Simulation summary

According to LDA, CaIn2Zn2 intermetallic (space group Fmmm) has a volume of the conventional unit cell of 419.8 Å³ and a number of formula units Z of 4.